Calculated properties

SevenNet-0 (machine-learned potential) gives F2Sn (P4_12_12) a volume of the unit cell of 231.7 Å³ and a number of atoms in the cell of 12.
PBE gives Cd2STe (P-4m2) a volume of the unit cell (4 atoms) of 123.9 Å³.
PET-MAD-S 1.6 (machine-learned potential) predicts that AgPd3Zn (C2/m) has a volume of the unit cell (20 atoms) of 300.6 Å³ and a volume per atom of 15.03 Å³.
r2SCAN predicts that Al35N36Sc (P3m1) has a volume of the unit cell of 756.0 Å³ and a number of atoms in the cell of 72.
PET-OMat-S (machine-learned potential) gives CdPt7 (Fm-3m) a volume of the unit cell (Z = 4) of 510.7 Å³ and a volume per atom of 15.96 Å³.
MACE-MPA-0 (a learned potential that was trained on PBE), at its own relaxed structure and not DFT's predicts that A15 AuZr3 has a volume of the unit cell (8 atoms) of 164.9 Å³.
HSE06 predicts that Mg2N3Nb (C2/c) has a volume of the unit cell of 245.8 Å³ and a number of atoms in the cell of 24.
HSE06+D3(BJ) gives IPZn (Cmcm) a volume of the unit cell of 312.0 Å³, a number of atoms in the cell of 12 and a volume per atom of 26.00 Å³.